First-principles data

DFT-r2SCAN run on Rh2NbTi3 in P4/mmm, no. 123 (remark: metallic, and in good metals electrons carry most of the heat) finished: B/G ratio = 4.19, P-wave velocity V_P = 5.47 km/s, transverse speed of sound = 2.33 km/s, mean acoustic wave velocity = 2.63 km/s, Debye temp. = 314 K, amorphous limit of the lattice thermal conductivity = 0.91 W/m-K
r2SCAN+rVV10 run on AgSrBrCl2 in P21/m, no. 11 finished: m_e*[010] = 0.35 m_0, electron effective mass m_e* at 18° from the (001) normal = 0.53 m_0, electron effective mass at 18° from the a axis = 0.67 m_0
r2SCAN+rVV10 run on chrome carbide (100) on GST124(0001) (remark: this method failed a lab check: work of separation) finished: work per unit area to separate the interface into two free surfaces = 1.97 J/m2
DFT-r2SCAN run on Ru2SrGe2 in I4/mmm, no. 139 finished: E_form = -0.55 eV/atom